## Cu<sub>6</sub>AlGe (space group Pmm2)
DFT (r2SCAN) results
electron–phonon coupling constant λ: 0.29
proportion of the total e-ph coupling strength λ carried by the three lowest-lying branches: 25 %
superconducting critical temperature T<sub>c</sub>: 0.00 K
anisotropic superconducting transition temperature: 0.00 K
Sommerfeld constant γ including the electron-phonon factor (1 + λ): 6.8 mJ/(K² mol of formula units)
DOS at E<sub>F</sub> summed over both spin channels: 0.28 per eV per atom

## HfRhIrZn (space group F-43m)
PBEsol + SOC results
electron–phonon coupling constant λ: 0.07
proportion of the total e-ph coupling strength λ carried by the three lowest-lying branches: 57 %
superconducting critical temperature T<sub>c</sub>: 0.00 K
anisotropic superconducting transition temperature: 0.00 K
Sommerfeld constant γ including the electron-phonon factor (1 + λ): 1.0 mJ/(K² mol of formula units)
DOS at E<sub>F</sub> summed over both spin channels: 0.10 per eV per atom

## MgCuAl2 (space group Cmcm)
DFT (r2SCAN) results
electron–phonon coupling constant λ: 0.26
proportion of the total e-ph coupling strength λ carried by the three lowest-lying branches: 20 %
superconducting critical temperature T<sub>c</sub>: 0.00 K
anisotropic superconducting transition temperature: 0.00 K
Sommerfeld constant γ including the electron-phonon factor (1 + λ): 3.1 mJ/(K² mol of formula units)
DOS at E<sub>F</sub> summed over both spin channels: 0.26 per eV per atom

## Zr<sub>6</sub>O (space group P-31m)
DFT (r2SCAN) results
electron–phonon coupling constant λ: 0.40
proportion of the total e-ph coupling strength λ carried by the three lowest-lying branches: 27 %
superconducting critical temperature T<sub>c</sub>: 0.30 K
anisotropic superconducting transition temperature: 0.32 K
T<sub>c</sub>^McMillan: 0.35 K
Tc (Allen-Dynes): 0.35 K

## FePt4 (space group I4/m)
DFT (PBEsol) results
minority-spin electron-phonon coupling constant λ: 0.64
electron–phonon transport coupling constant λ<sub>tr</sub> for minority-spin carriers: 0.67

## MgZrNi<sub>4</sub> (space group F-43m)
DFT (r2SCAN) results
electron–phonon coupling constant λ: 0.14
proportion of the total e-ph coupling strength λ carried by the three lowest-lying branches: 28 %
superconducting critical temperature T<sub>c</sub>: 0.00 K
anisotropic superconducting transition temperature: 0.00 K
Sommerfeld constant γ including the electron-phonon factor (1 + λ): 6.8 mJ/(K² mol of formula units)
DOS at E<sub>F</sub> summed over both spin channels: 0.42 per eV per atom

## SrAu3In3 (space group Pmmn)
DFT (r2SCAN) results
electron–phonon coupling constant λ: 0.44
proportion of the total e-ph coupling strength λ carried by the three lowest-lying branches: 18 %
superconducting critical temperature T<sub>c</sub>: 0.24 K
anisotropic superconducting transition temperature: 0.24 K
T<sub>c</sub>^McMillan: 0.29 K
Tc (Allen-Dynes): 0.29 K

## FeCo (space group Fd-3m)
DFT (PBEsol) results
minority-spin electron-phonon coupling constant λ: 0.79
electron–phonon transport coupling constant λ<sub>tr</sub> for minority-spin carriers: 0.80

## SrMg<sub>2</sub>Au (space group Cmcm)
PBEsol + SOC results
electron–phonon coupling constant λ: 0.29
proportion of the total e-ph coupling strength λ carried by the three lowest-lying branches: 22 %
superconducting critical temperature T<sub>c</sub>: 0.00 K
anisotropic superconducting transition temperature: 0.00 K
Sommerfeld constant γ including the electron-phonon factor (1 + λ): 7.0 mJ/(K² mol of formula units)
DOS at E<sub>F</sub> summed over both spin channels: 0.57 per eV per atom

## double perovskite Ba<sub>2</sub>MnReO<sub>6</sub>
DFT (PBEsol) results
minority-spin electron-phonon coupling constant λ: 0.55
electron–phonon transport coupling constant λ<sub>tr</sub> for minority-spin carriers: 0.60

## PrNiGa (space group Pnma)
DFT (r2SCAN) results
electron–phonon coupling constant λ: 0.56
proportion of the total e-ph coupling strength λ carried by the three lowest-lying branches: 22 %
T<sub>c</sub> (superconducting, no 4f moments): 1.4 K
superconducting transition temperature from an anisotropic calculation without 4f moments: 1.4 K
McMillan estimate of T<sub>c</sub> with the 4f electrons treated as non-magnetic: 1.6 K
superconducting T<sub>c</sub>^AD with 4f magnetism ignored: 1.6 K

## L21 MgNi<sub>2</sub>Sn
PBEsol + SOC results
electron–phonon coupling constant λ: 0.31
proportion of the total e-ph coupling strength λ carried by the three lowest-lying branches: 54 %
superconducting critical temperature T<sub>c</sub>: 0.00 K
anisotropic superconducting transition temperature: 0.00 K
Sommerfeld constant γ including the electron-phonon factor (1 + λ): 6.0 mJ/(K² mol of formula units)
DOS at E<sub>F</sub> summed over both spin channels: 0.48 per eV per atom